Simulation summary

[PBEsol] tetragonal Ca6SnSiO2 [P4/mmm, tetragonal], -2.4% biaxial strain in the (110) plane: energy relative to the unstrained cell = 12.04 meV/atom, mean in-plane stress, positive in tension = -3.923 GPa
[r²SCAN] trigonal Ba3Mg2Cu2Bi4 intermetallic [P-3m1, trigonal], -1% biaxial strain in the (0001) plane: energy relative to the unstrained cell = 2.119 meV/atom, mean in-plane stress, positive in tension = -0.966 GPa
[MS1] CdZnS2 [P-4m2], +1.6% uniaxial strain along [001], other dimensions held: energy relative to the unstrained cell = 1.678 meV/atom, uniaxial stress, positive in tension = 1.636 GPa
[PET-OMAD-S+D3(BJ) (machine-learned potential)] tetragonal Al3PSb2 [I-4m2, tetragonal], +0.5% biaxial strain in the (110) plane: energy relative to the unstrained cell = 0.319 meV/atom, mean in-plane stress, positive in tension = 0.413 GPa
[PBEsol] tetragonal BaSrCa2Sb2O [I4mm, tetragonal], -2.4% biaxial strain in the (001) plane: energy relative to the unstrained cell = 11.51 meV/atom, mean in-plane stress, positive in tension = -2.814 GPa
[GFN1-xTB (tight binding)] orthorhombic Ru7Pt intermetallic [Fmm2, orthorhombic], -1% uniaxial strain along [010]: energy relative to the unstrained cell = 1.267 meV/atom, uniaxial stress, positive in tension = -3.419 GPa
[PET-OMAD-S+D3(BJ) (machine-learned potential)] triclinic C16H24Cl2N2O4 [P-1, triclinic], +1% biaxial strain in the (001) plane: energy relative to the unstrained cell = 0.080 meV/atom, mean in-plane stress, positive in tension = 0.176 GPa
[MEAM (force field)] D022 VNi3, +3.38% shear strain between [100] and [001]: energy relative to the unstrained cell = 4.492 meV/atom, shear stress = 3.555 GPa
[MACE-MPA-0 (machine-learned potential)] tetragonal BaLaMn2S5 (barium lanthanum manganese sulfide) [P4/mmm, tetragonal], -1.5% biaxial strain in the (001) plane: energy relative to the unstrained cell = 4.879 meV/atom, mean in-plane stress, positive in tension = -2.257 GPa
[MEAM (force field)] trigonal Pt2Al3 intermetallic [P-3m1, trigonal], +2.25% shear strain between [0001] and [1-100]: energy relative to the unstrained cell = 0.107 meV/atom, shear stress = 0.109 GPa
[r²SCAN+D3(BJ)] trigonal AsSeCl [P3m1, trigonal], +1.5% biaxial strain in the (0001) plane: energy relative to the unstrained cell = 3.547 meV/atom, mean in-plane stress, positive in tension = 1.540 GPa
[PBEsol] beta-TaNO [P21/c], +1% biaxial strain in the (001) plane: energy relative to the unstrained cell = 3.572 meV/atom, mean in-plane stress, positive in tension = 5.313 GPa
[GFN1-xTB (tight binding)] brookite titanium dioxide, +2.25% shear strain between [001] and [010]: energy relative to the unstrained cell = 0.928 meV/atom, shear stress = 1.383 GPa
[PBEsol] trigonal B3As2Sb [P3m1, trigonal], -2.25% biaxial strain in the (10-10) plane: energy relative to the unstrained cell = 15.96 meV/atom, mean in-plane stress, positive in tension = -7.692 GPa
[r²SCAN+D3(BJ)] rhombohedral Te3As4 [R-3m, rhombohedral], +1.5% uniaxial strain along [0001]: energy relative to the unstrained cell = 0.461 meV/atom, uniaxial stress, positive in tension = 0.402 GPa
[SevenNet-l3i5 (machine-learned potential)] 10H-zinc sulfide, -2.4% biaxial strain in the (0001) plane, other dimensions held: energy relative to the unstrained cell = 12.80 meV/atom, mean in-plane stress, positive in tension = -4.451 GPa